Computed values

compound, symmetry, system, theory, remark, result
Tl2Ru2O7, Fd-3m, -, DFT-HSE06, -, calculated direct band gap 1.13 eV
Ac2GeO5, Pnma, -, DFT-HSE06, -, calculated direct band gap 5.21 eV
Sr6AsP2N, P21/c, -, DFT-HSE06, -, calculated direct band gap 1.46 eV; calculated E_gap with SO coupling 1.41 eV
double perovskite Ba2MnMoO6, Fm-3m, -, GW (G₀W₀@r2SCAN), -, calculated direct band gap 2.04 eV; calculated E_gap with SO coupling 2.03 eV; QP renormalization factor Z_VBM 0.66; quasi-particle pole strength at the conduction band bottom 0.75
BaTiSnO₅, "Pbam, #55", no spin, DFT-r2SCAN, -, calculated direct band gap 3.05 eV
Cs₂KTmF₆, "Fm-3m, #225", -, DFT-HSE06, 4f levels left out, calculated direct band gap 8.84 eV
AgCdGaTe₃, "I-42d, #122", -, DFT-HSE06, -, calculated direct band gap 1.21 eV; calculated E_gap with SO coupling 0.97 eV
PbUO₄, "Pbcm, #57", -, DFT-HSE06, -, calculated direct band gap 3.09 eV; calculated E_gap with SO coupling 2.71 eV